First-principles data

Within r2SCAN+rVV10 shifted to the HSE06 gap, C3H9N9O (P2_1) is found to have a refractive index at long wavelengths of 1.71, an electronic permittivity of 2.92, a refractive index at 589 nm of 1.73, a birefringence at long wavelengths of 0.174, a birefringence at 589 nm of 0.188 and a Abbe number of 38.